First-principles data

formula, symmetry, case, theory, workfunction [eV]
TiV4Cr, C2/m, "(010) surface, 6.2 Å film", GGA-PBEsol, 4.78